Formula	Space group	Theory	Lattice parameter a [Å]	Unit-cell edge length c [Å]	ρ<sub>calc</sub> [g cm⁻³]	Mean distance to the closest neighbouring atom [Å]	avg. distance from Sr to its 9 NNs [Å]
Sr<sub>2</sub>ZrS<sub>2</sub>Te<sub>2</sub>	I4/mmm	HSE06	4.945	17.00	4.682	2.840	3.435